Simulation summary

compound; space group; functional; remark; result; experiment
Gd2S3-type Y2O3; Pnma; r2SCAN meta-GGA; -; "density 5.86 g/cm^3; decomposition energy (negative if stable) 101 meV/atom; energy of cohesion 7.12 eV/atom"; "Y2O3 (Ia-3): cohesive energy = 6.92 eV per atom; Y2O3 (cubic, Ia-3): density = 5.03 g/cm³ (theoretical density)"
Li2PdO2; Immm, No. 71; DFT (PBEsol); -; average electron effective mass 0.84 m0; -
B2NSb; P-6m2, No. 187; vdW-DF2; doubtful: it relaxed to a cell whose proportions differ from the given one's by over 8%; cell volume per atom 18.8 Å3/atom; -
RbNiPdF5; Pmmm, No. 47; r2SCAN+U; -; "energy of antiparallel relative to parallel spins with identical cell and atomic positions -24.4 meV per magnetic atom; change in E_AFM − EFM per 1% volume expansion 1.01 meV per magnetic atom; relative volume difference between parallel and antiparallel spin alignments (parallel minus antiparallel) 0.20 %; local moment size ratio mFM/m_AFM 1.03; relative decrease in the AFM stabilization energy for a 1% volume expansion 4.2 %; energy of the ferromagnetic state relative to the antiferromagnetic state at the same geometry 24 meV per magnetic atom"; -